Q: What does SevenNet-l3i5 (machine-learned potential) give for SrLaAu2Sn2 (space group C2/m)?
A: The volume of the unit cell is 339.1 Å³ and the number of formula units Z is 2.

Task: estimate the r²SCAN+rVV10 result for PdPb3 (space group Cmce, No. 64).
Answer: volume of the unit cell (Z = 8) 817.6 Å³

Q: What does PET-OMAD-S (machine-learned potential) give for HfMoSi (space group P3m1, No. 156)?
A: The volume of the unit cell is 52.10 Å³ and the number of atoms in the cell is 3.

Q: What does r²SCAN+rVV10 give for Tl2SrSb4Si4O20 (space group P-31m)?
A: The volume of the unit cell is 473.7 Å³ and the number of atoms in the cell is 31.